Computed values

With r2SCAN, we obtain for antiperovskite Sc3TlC a conventional cell volume of 93.35 Å³ and a number of atoms in the cell of 5. Calculations on Ti3Si (space group Pm-3n) with r2SCAN+rVV10 yield a volume of the conventional unit cell (8 atoms) of 123.0 Å³.